Computed values

* Ba2VO4 [P21/c]: r²SCAN+U magnetic moment 1.00 μB per formula unit
* trigonal Ba2Cs2O4Sr [P3m1, no. 156]: r²SCAN+rVV10 net moment 0.00 μB/formula unit
* Ru5CoNi2 [I4/mmm]: DFT-PBEsol (remark: another spin order may be lower) net magnetic moment 1.77 μB/formula unit
* La3CrTi3O12 [P1]: r²SCAN+U magnetic moment 0.00 μB per formula unit